Simulation summary

According to DFT-r2SCAN, Nb6Ru5Ir (space group Cm) has a volume of the conventional unit cell of 379.7 Å³ and a number of atoms in the cell of 24.
According to MACE-MPA-0 (machine-learned potential), GaYBi2 (space group P3m1) has a volume of the unit cell of 153.2 Å³, a number of formula units Z of 1 and a volume per atom of 38.31 Å³.
According to DFT-PBE, CsPbBrCl2 perovskite (space group P4/mmm) has a conventional cell volume of 197.4 Å³, a number of atoms in the cell of 5 and a volume per atom of 39.47 Å³.
According to SCAN, TiNb2Al2 (space group P4/mbm) has a unit cell volume of 169.4 Å³ and a number of formula units Z of 2.
According to DFT-r2SCAN, TaSi2N4 (space group P63/mmc) has a cell volume (Z = 2) of 151.1 Å³.
At the DFT-r2SCAN level, Sc4Mo3 (space group R-3) shows a unit cell volume (hexagonal axes) of 821.1 Å³ and a number of atoms in the cell of 42.
At the MACE-MPA-0 (machine-learned potential) level, MgCdSi2P4 (space group I-4) shows a conventional cell volume (16 atoms) of 344.8 Å³ and a volume per atom of 21.55 Å³.
At the Hartree-Fock level, Cs2AuBi (space group Cmcm) shows a cell volume V of 839.1 Å³ and a number of atoms in the cell of 16.